Formula	Space group	Method	Result
Cu<sub>2</sub>MnGaSe<sub>4</sub>	I-42m	DFT-r2SCAN	mean on site force constant (Cu) 76 N/m; mean on site force constant (Mn) 111 N/m; mean on site force constant (Ga) 139 N/m; mean on site force constant (Se) 131 N/m
Zn<sub>2</sub>MnO<sub>4</sub>	P4<sub>3</sub>22	r2SCAN+U	mean on site force constant (Zn) 159 N/m; mean on site force constant (Mn) 457 N/m; mean on site force constant (O) 220 N/m
γ-yttrium disilicate	P2<sub>1</sub>/c	DFT-r2SCAN	mean on site force constant (Y) 246 N/m; mean on site force constant (Si) 726 N/m; mean on site force constant (O) 300 N/m
BaGd<sub>2</sub>Sc<sub>2</sub>O<sub>7</sub>	P4<sub>2</sub>/mnm	DFT-r2SCAN	mean on site force constant (Ba) 105 N/m; mean on site force constant (Gd) 211 N/m; mean on site force constant (Sc) 285 N/m; mean on site force constant (O) 156 N/m